Computed values

| Crystal | Space group | Functional | Result |
|---|---|---|---|
| molybdenum(V) fluoride | No. 12 | vdW-DF2 | volume of the unit cell (48 atoms) 715.2 Å³ |
| CsPbInBr4Cl2 | C2 | GGA-PBEsol | volume of the unit cell (Z = 2) 704.5 Å³; volume per atom 39.14 Å³ |
| C28H12F4N4O2S2 | P-1 | rVV10 | volume of the unit cell (52 atoms) 568.2 Å³ |
| barium digermanide | No. 62 | r²SCAN | volume of the unit cell (24 atoms) 735.1 Å³ |
| Sr2RuPtIn4 | Amm2 | r²SCAN | volume of the unit cell 393.1 Å³; number of atoms in the cell 16 |
| lead monosulfide | No. 38 | GGA-PBEsol | volume of the unit cell (12 atoms) 346.5 Å³ |
| CsCuF$_4$ | No. 140 | r2SCAN+rVV10 | volume of the unit cell 445.7 Å³; number of atoms in the cell 24 |
| zirconium titanate | No. 13 | r²SCAN | volume of the unit cell (12 atoms) 127.6 Å³ |
| Cu$_{10}$Pd$_5$Sn$_3$ | No. 107 | GGA-PBEsol | volume of the unit cell 507.2 Å³; number of atoms in the cell 36; volume per atom 14.09 Å³ |
| AgAl$_3$ | No. 12 | GGA-PBEsol | volume of the unit cell (16 atoms) 259.9 Å³; volume per atom 16.24 Å³ |
| In$_4$O$_{12}$Sn$_3$ | No. 2 | r2SCAN+rVV10 | volume of the unit cell 459.0 Å³; number of formula units Z 2; volume per atom 12.08 Å³ |
| MoSe$_3$Y | No. 156 | PBE+D3(BJ) | volume of the unit cell (5 atoms) 128.5 Å³ |